When InGa2N2Sb (P3m1) is calculated with PET-MAD-S 1.6 (machine-learned potential), the conventional cell volume (6 atoms) is 103.3 Å³.